Computed values

r2SCAN+rVV10 gives Cu3Au(111) on SrO(001) (rock salt structure) (remark: this method failed a lab check: a work of adhesion's change between two substrates) a work of separation of 0.94 J m⁻², an adhesion energy Wad (capped at twice the metal's surface energy) of 0.94 J m⁻² and a wetting angle θ of 115 degrees.